Calculated properties

With r2SCAN+U, we obtain for SrUCl$_6$ in #148 a field gradient Vzz (Sr) of -0.36 ×10²¹ V/m², a field gradient's asymmetry (Sr) of 0.00, a quadrupole coupling size (Sr) of 2.67 MHz, a highest NQR line (Sr) of 0.445 MHz, a field gradient Vzz (Cl) of 5.32 ×10²¹ V/m² and a field gradient's asymmetry (Cl) of 0.28. With r²SCAN, we obtain for Na2PdPb in C2/m a field gradient Vzz (Pd) of -7.30 ×10²¹ V/m², a field gradient's asymmetry (Pd) of 0.29, a quadrupole coupling size (Pd) of 117 MHz, a highest NQR line (Pd) of 34.4 MHz, a field gradient Vzz (Pb) of -34.6 ×10²¹ V/m² and a field gradient's asymmetry (Pb) of 0.71. Calculations on milotaite (PdSbSe) with r²SCAN yield a field gradient Vzz (Sb) of 24.2 ×10²¹ V/m², a field gradient's asymmetry (Sb) of 0.00, a quadrupole coupling size (Sb) of 318 MHz, a highest NQR line (Sb) of 95.3 MHz, a field gradient Vzz (Se) of 9.14 ×10²¹ V/m² and a field gradient's asymmetry (Se) of 0.00. Calculations on Nb$_2$Ni$_4$Zn$_3$ in #164 with r²SCAN yield a field gradient Vzz (Nb) of 1.96 ×10²¹ V/m², a field gradient's asymmetry (Nb) of 0.00, a quadrupole coupling size (Nb) of 15.2 MHz and a highest NQR line (Nb) of 2.53 MHz. With r²SCAN, we obtain for Ag$_5$GaAl in #63 a field gradient Vzz (Ga) of -6.73 ×10²¹ V/m², a field gradient's asymmetry (Ga) of 0.51, a quadrupole coupling size (Ga) of 27.8 MHz, a highest NQR line (Ga) of 14.5 MHz, a field gradient Vzz (Al) of 2.65 ×10²¹ V/m² and a field gradient's asymmetry (Al) of 0.30. With r²SCAN, we obtain for MnRu$_3$Ga$_2$ in #65 a field gradient Vzz (Mn) of -0.95 ×10²¹ V/m², a field gradient's asymmetry (Mn) of 0.08, a quadrupole coupling size (Mn) of 7.62 MHz, a highest NQR line (Mn) of 2.28 MHz, a field gradient Vzz (Ga) of 0.94 ×10²¹ V/m² and a field gradient's asymmetry (Ga) of 0.32. Calculations on La3Ni8Ga in R3m with r²SCAN yield a field gradient Vzz (Ga) of -2.99 ×10²¹ V/m², a field gradient's asymmetry (Ga) of 0.00, a quadrupole coupling size (Ga) of 12.4 MHz and a highest NQR line (Ga) of 6.19 MHz. Calculations on SrLaB$_{12}$ in #123 with r²SCAN yield a field gradient Vzz (Sr) of 0.11 ×10²¹ V/m², a field gradient's asymmetry (Sr) of 0.00, a quadrupole coupling size (Sr) of 0.803 MHz, a highest NQR line (Sr) of 0.134 MHz, a field gradient Vzz (La) of 0.15 ×10²¹ V/m² and a field gradient's asymmetry (La) of 0.00. With r²SCAN, we obtain for Ba3LaSn2O9 in P-3m1 a field gradient Vzz (La) of -10.1 ×10²¹ V/m², a field gradient's asymmetry (La) of 0.00, a quadrupole coupling size (La) of 50.2 MHz, a highest NQR line (La) of 10.8 MHz, a field gradient Vzz (Sn) of 2.47 ×10²¹ V/m² and a field gradient's asymmetry (Sn) of 0.00. With r²SCAN, we obtain for GdPdSbO$_6$ in #149 a field gradient Vzz (Gd) of -9.63 ×10²¹ V/m², a field gradient's asymmetry (Gd) of 0.00, a quadrupole coupling size (Gd) of 296 MHz, a highest NQR line (Gd) of 148 MHz, a field gradient Vzz (Sb) of 5.09 ×10²¹ V/m² and a field gradient's asymmetry (Sb) of 0.00. With r²SCAN, we obtain for CuCo4GaSe8 in F-43m a field gradient Vzz (Cu) of 0.00 ×10²¹ V/m², a field gradient Vzz (Co) of -2.84 ×10²¹ V/m², a field gradient's asymmetry (Co) of 0.00, a quadrupole coupling size (Co) of 28.8 MHz, a highest NQR line (Co) of 6.18 MHz and a field gradient Vzz (Ga) of 0.00 ×10²¹ V/m². With r2SCAN+rVV10, we obtain for RbTlHg$_2$Br$_6$ in #15 a field gradient Vzz (Rb) of -3.74 ×10²¹ V/m², a field gradient's asymmetry (Rb) of 0.30, a quadrupole coupling size (Rb) of 12.1 MHz, a highest NQR line (Rb) of 6.12 MHz, a field gradient Vzz (Tl) of 8.09 ×10²¹ V/m² and a field gradient's asymmetry (Tl) of 0.98. Calculations on Sc4AgAl12 in Im-3m with r²SCAN yield a field gradient Vzz (Sc) of 2.59 ×10²¹ V/m², a field gradient's asymmetry (Sc) of 0.00, a quadrupole coupling size (Sc) of 13.8 MHz, a highest NQR line (Sc) of 2.96 MHz and a field gradient Vzz (Ag) of 0.00 ×10²¹ V/m². With r2SCAN+rVV10, we obtain for bismuth telluride (Bi$_2$Te$_3$) in #42 a field gradient Vzz (Bi) of 3.50 ×10²¹ V/m², a field gradient's asymmetry (Bi) of 0.03, a quadrupole coupling size (Bi) of 35.7 MHz and a highest NQR line (Bi) of 5.96 MHz. With r²SCAN, we obtain for Na$_2$HfSeS$_2$ in #12 a field gradient Vzz (S) of -1.45 ×10²¹ V/m², a field gradient's asymmetry (S) of 0.50, a quadrupole coupling size (S) of 2.43 MHz and a highest NQR line (S) of 1.26 MHz. Calculations on Ca$_2$PdAuAs$_2$ in #187 with r²SCAN yield a field gradient Vzz (Ca) of -0.08 ×10²¹ V/m², a field gradient's asymmetry (Ca) of 0.00, a quadrupole coupling size (Ca) of 0.083 MHz and a highest NQR line (Ca) of 0.018 MHz. With r2SCAN+rVV10, we obtain for orthorhombic RbK2MgCl5 in Immm a field gradient Vzz (Rb) of 2.53 ×10²¹ V/m², a field gradient's asymmetry (Rb) of 0.53, a quadrupole coupling size (Rb) of 8.18 MHz, a highest NQR line (Rb) of 4.28 MHz, a field gradient Vzz (K) of -1.28 ×10²¹ V/m² and a field gradient's asymmetry (K) of 0.24. With r2SCAN+rVV10, we obtain for NaBaH in P4/nmm a field gradient Vzz (Na) of -0.12 ×10²¹ V/m², a field gradient's asymmetry (Na) of 0.00, a quadrupole coupling size (Na) of 0.306 MHz, a highest NQR line (Na) of 0.153 MHz, a field gradient Vzz (Ba) of 1.19 ×10²¹ V/m² and a field gradient's asymmetry (Ba) of 0.00. With r2SCAN+rVV10, we obtain for Hg3Ta2(SO4)F10 in Fdd2 a field gradient Vzz (Ta) of 16.8 ×10²¹ V/m², a field gradient's asymmetry (Ta) of 0.17, a quadrupole coupling size (Ta) of 1289 MHz, a highest NQR line (Ta) of 275 MHz and a field gradient Vzz (S) of -2.82 ×10²¹ V/m². With r2SCAN+U+rVV10, we obtain for C$_4$H$_9$Li$_2$MoNO$_9$ in #12 a field gradient Vzz (Mo) of 11.7 ×10²¹ V/m², a field gradient's asymmetry (Mo) of 0.12, a quadrupole coupling size (Mo) of 6.23 MHz, a highest NQR line (Mo) of 1.86 MHz, a field gradient Vzz (N) of -7.06 ×10²¹ V/m² and a field gradient's asymmetry (N) of 0.43. With r²SCAN, we obtain for NpCo2GeC in Cmcm a field gradient Vzz (Co) of 2.64 ×10²¹ V/m², a field gradient's asymmetry (Co) of 0.46, a quadrupole coupling size (Co) of 26.8 MHz, a highest NQR line (Co) of 5.61 MHz, a field gradient Vzz (Ge) of 4.13 ×10²¹ V/m² and a field gradient's asymmetry (Ge) of 0.20. Calculations on NiSiF6 in P-31c with r2SCAN+U yield a field gradient Vzz (Ni) of 0.27 ×10²¹ V/m², a field gradient's asymmetry (Ni) of 0.00, a quadrupole coupling size (Ni) of 1.04 MHz, a highest NQR line (Ni) of 0.520 MHz, a field gradient Vzz (Si) of -0.165 ×10²¹ V/m² and a field gradient's asymmetry (Si) of 0.00. Calculations on LaZnAsSe in #166 with r2SCAN+rVV10 yield a field gradient Vzz (Se) of 4.82 ×10²¹ V/m² and a field gradient's asymmetry (Se) of 0.00. With r²SCAN, we obtain for K$_2$RaAm$_2$O$_7$ in #139 a field gradient Vzz (K) of -1.08 ×10²¹ V/m², a field gradient's asymmetry (K) of 0.00, a quadrupole coupling size (K) of 1.57 MHz, a highest NQR line (K) of 0.787 MHz, a field gradient Vzz (Ra) of -4.24 ×10²¹ V/m² and a field gradient's asymmetry (Ra) of 0.00.